## Nb(110) on an YTaO$_{4}$(010) (M′-fergusonite structure) substrate
r2SCAN+rVV10 results
spacing: 1.59 Å

## Sc(0001) on a BaO(001) (rock salt structure) substrate
r2SCAN+rVV10 results
spacing: 2.34 Å

## Pt(111) on a BaO(110) (rock salt structure) substrate
r2SCAN+rVV10 results
spacing: 2.39 Å

## Sr(001) on a La$_{2}$SiO$_{5}$($\bar{1}$01) (X1 oxyorthosilicate structure) substrate
r2SCAN+rVV10 results
spacing: 2.20 Å